Calculated properties

Calculations on L12 CrNi3 with HSE12s (remark: doubtful: the cell isn't fully relaxed) yield a volume of the conventional unit cell (Z = 1) of 54.94 Å³.
With HSE12s, we obtain for Nb3WAl2C2 (P3m1) a volume of the conventional unit cell of 111.9 Å³, a number of formula units Z of 1 and a volume per atom of 13.99 Å³.
With PBE+U, we obtain for BaEu3I8 (I4/mmm) a volume of the conventional unit cell (24 atoms) of 1066 Å³.
Calculations on the tantalum niobium carbide Ta4NbC5 (R-3m, rhombohedral) with PBE yield a volume of the conventional unit cell (hexagonal axes) of 336.4 Å³, a number of formula units Z of 3 and a volume per atom of 11.21 Å³.
Calculations on Pt7In intermetallic (Fm-3m, cubic) with r²SCAN yield a volume of the conventional unit cell (Z = 4) of 502.8 Å³.
With r²SCAN, we obtain for Zn2OH(OH) (Pmn21) a volume of the conventional unit cell of 128.3 Å³ and a number of formula units Z of 2.
With WC, we obtain for CaMg2Bi2 intermetallic (P-3m1, trigonal) a volume of the conventional unit cell (Z = 1) of 147.5 Å³ and a volume per atom of 29.49 Å³.
Calculations on Ba4FeCrO4(CO3)2 (P1) with r²SCAN+U+rVV10 yield a volume of the conventional unit cell of 257.8 Å³ and a number of atoms in the cell of 18.
Calculations on dithallium tritelluride (Cc, monoclinic) with revPBE yield a volume of the conventional unit cell of 807.0 Å³ and a number of formula units Z of 4.
Calculations on Ga2BiAs (I-42d) with HSE06+D3 yield a volume of the conventional unit cell (Z = 4) of 413.1 Å³.
With PET-MAD-S 1.6+D3(BJ) (machine-learned potential), we obtain for S7 Se1 W4 (R3m, rhombohedral) a volume of the conventional unit cell (hexagonal axes) of 655.0 Å³ and a number of formula units Z of 3.
With r²SCAN, we obtain for the yttrium cobalt germanide YCoGe (Pnma, orthorhombic) a volume of the conventional unit cell (Z = 4) of 214.3 Å³.
Calculations on Hg2 Mg1 S1 Se2 (Cmc2_1, orthorhombic) with r²SCAN yield a volume of the conventional unit cell (24 atoms) of 650.8 Å³.
With PET-MAD-S 1.6 (machine-learned potential), we obtain for Hf2AuAl intermetallic (I4/mmm, tetragonal) a volume of the conventional unit cell of 146.3 Å³, a number of formula units Z of 2 and a volume per atom of 18.29 Å³.
With r²SCAN+rVV10, we obtain for the thallium holmium selenide TlHoSe2 (R-3m, rhombohedral) a volume of the conventional unit cell (hexagonal axes, 12 atoms) of 339.1 Å³ and a volume per atom of 28.26 Å³.
With PBEsol, we obtain for Ca4Bi4O8IBr3 (Cm) a volume of the conventional unit cell of 792.5 Å³, a number of atoms in the cell of 40 and a volume per atom of 19.81 Å³.
With PBE+U, we obtain for CsKMnF5 (C2/m) a volume of the conventional unit cell (Z = 4) of 586.6 Å³.
Calculations on Y5Pb3 (P63/mcm) with PBEsol yield a volume of the conventional unit cell (16 atoms) of 454.6 Å³.
Calculations on the strontium lanthanum silver silicide SrLaAg2Si2 (P-3m1, trigonal) with PBEsol yield a volume of the conventional unit cell (Z = 1) of 141.1 Å³ and a volume per atom of 23.51 Å³.
With revPBE+D3, we obtain for parascandolaite (potassium magnesium fluoride) a volume of the conventional unit cell of 66.30 Å³ and a number of atoms in the cell of 5.
With HSE06, we obtain for Y6Mg3ZnGa2 intermetallic (Cm, monoclinic) a volume of the conventional unit cell of 597.5 Å³, a number of formula units Z of 2 and a volume per atom of 24.90 Å³.
With r²SCAN+rVV10, we obtain for Rb2PaCl7 (C2/c) a volume of the conventional unit cell (Z = 4) of 1142 Å³.
Calculations on the barium ruthenium antimonide BaRu2Sb2 (I4/mmm, tetragonal) with r²SCAN yield a volume of the conventional unit cell (10 atoms) of 246.4 Å³.
Calculations on Ge1 Pt3 Se5 (P-1, triclinic) with r²SCAN+rVV10 yield a volume of the conventional unit cell of 369.7 Å³ and a number of formula units Z of 2.